barium scandium oxide (BaSc2O2) (I4/mmm, No. 139) by r²SCAN-L => cell volume 243.5 Å³, number of atoms in the cell 10, volume per atom 24.35 Å³
KAu5 intermetallic (P6/mmm, No. 191) by r2SCAN meta-GGA => cell volume (Z = 1) 128.3 Å³
LaCo2GeP (I4mm, No. 107) by r2SCAN meta-GGA => cell volume (10 atoms) 163.4 Å³
Th2ZrIr3Sn3 intermetallic (Amm2, No. 38) by DFT (PBEsol) => cell volume 380.0 Å³, number of formula units Z 2, volume per atom 21.11 Å³